Simulation summary

Sr2MgSb2 (space group Cmc21) was studied in HSE06 + SOC, where its undoped Seebeck coefficient at 600 K equals -346 μV K⁻¹ and its undoped Seebeck coefficient at 900 K equals -260 μV K⁻¹.